crystal	space group	theory	fraction of electron scattering due to polar phonons in the pure crystal at 900 K [%]	AMSET n-type PF_best/PF_worst at 900 K and the optimal doping for the best axis	AMSET-calculated best-axis power factor (PF) at 900 K, maximized over electron concentration [μW/(cm K²)]	n-type electrical conductivity from AMSET at a carrier density of 10¹⁹ cm⁻³ and T = 900 K [S/cm]	AMSET carrier mobility at an n-type doping level of 10¹⁹ cm⁻³ and T = 900 K [cm²/(V s)]
GeSi7O16	Immm	AMSET without the carriers' screening of phonons (r²SCAN's bands fitted to HSE06's, with spin-orbit coupling)	93	3.0	2.6	12	8